Within WC, ZnSc2GeO6 in P4/mmm is found to have a density of states within about 0.2 eV of the Fermi level of 0.123 states/eV per atom. orthorhombic La₃NiRh₂InSn₂ in #38 was studied in r2SCAN meta-GGA, where its interband ε2 (3 eV) equals 14 and its interband ε2 (5 eV) equals 8.3. Within r2SCAN meta-GGA, cubic Cu₃FeS₄ in #215 is found to have a rms displacement along one axis at 0 K (Cu) of 0.050 Å, a rms displacement along one axis at 0 K (Fe) of 0.043 Å and a rms displacement along one axis at 0 K (S) of 0.052 Å. Within GGA-PBEsol, tetragonal ordered Sn₀.₇₅Si₀.₂₅O₂ in #121 is found to have a lowest optical phonon at the zone centre (negative if imaginary) of -63.82 cm⁻¹, a mean electronic relative permittivity of 5.095 and a long-wavelength refractive index (mean over directions) of 2.257.